Computed values

BaAuGe (P213), In substituting for Au, 1 in 8 by r2SCAN meta-GGA -> lattice constant a 6.983 Å, mean distance from the doped site to its 3 nearest neighbours 2.664 Å, change in volume per atom 1.869 %
Sr₂UMoO₆ (P2₁/c) by r²SCAN+U -> net magnetic moment 0.40 μB/atom
MgRhSn₂ (Cmcm) by r2SCAN meta-GGA -> states at the Fermi level 0.32 per eV per atom
CaIrIn (Pnma) by MACE-MPA-0 (machine-learned potential) -> formation energy -0.45 eV/atom